{"formula": "amorphous SiO2/largely crystalline HfO2 with an oxide layer of V, at 10.9×10¹⁴ cations/cm²", "xc": "r2SCAN meta-GGA", "remark": "a learned potential made the glass; this method failed its lab check", "added thickness [Å]": 5.461}